Calculations on strontium hexafluorogermanate (SrGeF6) [No. 225] with TM yield a unit cell volume of 600.2 Å³ and a number of formula units Z of 4.

Calculations on LiBaP [No. 194] with r²SCAN yield a conventional cell volume (6 atoms) of 154.1 Å³ and a volume per atom of 25.69 Å³.

Calculations on Mn23Si6 [No. 225] with r²SCAN yield a unit-cell volume of 1547 Å³ and a number of atoms in the cell of 116.

With MACE-MPA-0 (machine-learned potential), we obtain for LaPd5Ag2 [No. 139] a cell volume V (Z = 2) of 287.6 Å³.

With r²SCAN+rVV10, we obtain for europium(II) chloride (EuCl2) [No. 62] a conventional cell volume (12 atoms) of 294.0 Å³.

Calculations on chalcopyrite CuInS2 [I-42d] with PBEsol yield a unit cell volume of 332.6 Å³ and a number of formula units Z of 4.

With LDA, we obtain for YGe2 [No. 191] a volume of the conventional unit cell of 60.75 Å³, a number of atoms in the cell of 3 and a volume per atom of 20.25 Å³.

Calculations on germanium ditelluride (GeTe2) [No. 152] with B1WC yield a volume of the unit cell of 286.3 Å³, a number of atoms in the cell of 9 and a volume per atom of 31.81 Å³.

With LDA, we obtain for SrPtGe3 [No. 107] a volume of the unit cell of 197.3 Å³ and a number of atoms in the cell of 10.

With r²SCAN, we obtain for Ti6InSi [P-6m2] a cell volume V of 133.7 Å³ and a number of atoms in the cell of 8.

With HSE06, we obtain for Al4SnO7 [No. 31] a unit cell volume (Z = 2) of 329.8 Å³.

With MACE-MPA-0 (machine-learned potential), we obtain for NaZnCdAlSe3S [No. 1] a volume of the unit cell of 207.6 Å³ and a number of atoms in the cell of 8.